First-principles data

r²SCAN+rVV10 predicts that thallium hafnium chloride (Fm-3m, cubic) has a volume of the unit cell (Z = 4) of 968.8 Å³ and a volume per atom of 26.91 Å³.